Crystal  Space group  System  Method  Result
A15 AuNb₃  -  (110) biaxial strain, ε = +1%  r²SCAN  minimum optical phonon frequency ω_min at the Γ point (imaginary modes negative) 74.77 cm-1
PbGe₃  I4̄2d, no. 122  same cell size and shape as SnGe₃  r²SCAN  minimum optical phonon frequency ω_min at the Γ point (imaginary modes negative) 41.71 cm-1
D022 VNi3  I4/mmm  +1.5% biaxial strain in the (001) plane, other dimensions held  r²SCAN  minimum optical phonon frequency ω_min at the Γ point (imaginary modes negative) 198.3 cm-1
GaCdAsSe  R3m, no. 160  -  r²SCAN  minimum optical phonon frequency ω_min at the Γ point (imaginary modes negative) 45.57 cm-1
IrNaSe₂  P3̄m1, no. 164  -  DFT-LDA  minimum optical phonon frequency ω_min at the Γ point (imaginary modes negative) 127.2 cm-1
Al₅In₂P₃As₄  R3m, no. 160  -3% [0001] uniaxial strain  r²SCAN  minimum optical phonon frequency ω_min at the Γ point (imaginary modes negative) 37.92 cm-1; average ε∞ 8.400; static refractive index n(0) averaged over directions 2.898
W4S5Se3  P3m1  at 0.5 GPa  CHGNet 0.3.0+D3(BJ) (machine-learned potential)  minimum optical phonon frequency ω_min at the Γ point (imaginary modes negative) 12.47 cm-1
Ta2Ge3  I4/mmm  -  GGA-PBEsol  minimum optical phonon frequency ω_min at the Γ point (imaginary modes negative) 81.61 cm-1; phonon-limited basal-plane resistivity at 300 K 60.01 μΩ cm; ρc (phonon-limited, 300 K) 24.02 μΩ cm; λ 0.681; 300 K electron mean free path 4.346 nm
Ga₄In₂PAs₅  Pmm2, no. 25  -3.6% [001] uniaxial strain  r²SCAN  minimum optical phonon frequency ω_min at the Γ point (imaginary modes negative) 52.66 cm-1
V3Cu2  I4/mmm  at 9 GPa  PET-MAD-S 1.6 (machine-learned potential)  minimum optical phonon frequency ω_min at the Γ point (imaginary modes negative) 157.3 cm-1
Zr6PtSb2  P-62m  +3.6% biaxial strain in the (11-20) plane  r²SCAN  minimum optical phonon frequency ω_min at the Γ point (imaginary modes negative) 86.97 cm-1
Nb6Cr  C2/m  -0.5% uniaxial strain along [100]  SevenNet-l3i5 (machine-learned potential)  minimum optical phonon frequency ω_min at the Γ point (imaginary modes negative) 83.46 cm-1
stannite Cu2MnSnSe4  I-42m  +1% biaxial strain in the (001) plane  GGA-PBEsol  minimum optical phonon frequency ω_min at the Γ point (imaginary modes negative) 53.91 cm-1
ScLaGe₂O₇  C2, no. 5  -  GGA-PBEsol  minimum optical phonon frequency ω_min at the Γ point (imaginary modes negative) 80.80 cm-1; average ε∞ 3.887; static refractive index n(0) averaged over directions 1.972
Al₅N₂P₃  R3m, no. 160  -0.8% [112̄0] uniaxial strain  PET-OMAD-S (machine-learned potential)  minimum optical phonon frequency ω_min at the Γ point (imaginary modes negative) 67.60 cm-1
TaSi  I4₁md, no. 109  same cell size and shape as TaAs  r²SCAN  minimum optical phonon frequency ω_min at the Γ point (imaginary modes negative) 96.55 cm-1
Ge3CO8  P1  on the lattice of Si3CO8  HISS  minimum optical phonon frequency ω_min at the Γ point (imaginary modes negative) 12.60 cm-1
WSrF₆  P312, no. 149  -  PET-OMat-S (machine-learned potential)  minimum optical phonon frequency ω_min at the Γ point (imaginary modes negative) 57.84 cm-1
Sn₂AgAuPd  P3m1, no. 156  -  PET-MAD-S 1.6 (machine-learned potential)  minimum optical phonon frequency ω_min at the Γ point (imaginary modes negative) 36.31 cm-1
Mg₂Cd₃S₄Te  R3m, no. 160  -  GGA-PBEsol  minimum optical phonon frequency ω_min at the Γ point (imaginary modes negative) 26.83 cm-1
ScGaAl2N4  Cmmm  -0.75% uniaxial strain along [100]  HSE  minimum optical phonon frequency ω_min at the Γ point (imaginary modes negative) 193.7 cm-1
Ti3AlC  Pm-3m  -  optB88-vdW  minimum optical phonon frequency ω_min at the Γ point (imaginary modes negative) 210.5 cm-1
Bi₂Ru₃Ti₂  R3m, no. 160  same cell size and shape as Ti₂Ru₃Sb₂  GGA-PBEsol  minimum optical phonon frequency ω_min at the Γ point (imaginary modes negative) 94.13 cm-1
AlGa₃As₂Sb₂  P3m1, no. 156  (112̄0) biaxial strain, ε = -2%  optPBE-vdW  minimum optical phonon frequency ω_min at the Γ point (imaginary modes negative) 32.84 cm-1